| compound | symmetry | functional | remark | bulk over shear modulus | longitudinal sound speed [km/s] | transverse sound speed [km/s] | mean sound speed [km/s] | Debye temperature [K] | minimum lattice thermal conductivity [W/(m K)] |
|---|---|---|---|---|---|---|---|---|---|
| Ti3CuGa2 | P4/mmm | r2SCAN meta-GGA | metallic, and in good metals electrons carry most of the heat | 1.79 | 5.94 | 3.36 | 3.73 | 450 | 1.2 |
| MgScY | #107 | r2SCAN meta-GGA | metallic, and in good metals electrons carry most of the heat | 1.89 | 4.94 | 2.75 | 3.06 | 304 | 0.65 |
| Cr₅S₈Zn | #119 | r2SCAN meta-GGA | - | 2.36 | 6.16 | 3.20 | 3.58 | 407 | 1.0 |
| Ti8In2C3N3 | P-3m1 | r2SCAN meta-GGA | metallic, and in good metals electrons carry most of the heat | 1.37 | 7.96 | 4.84 | 5.35 | 692 | 1.9 |